First-principles data

We ran PET-OMat-S (machine-learned potential) on CuPN2 (I-42d) and found that its unit cell volume (16 atoms) is 156.2 Å³.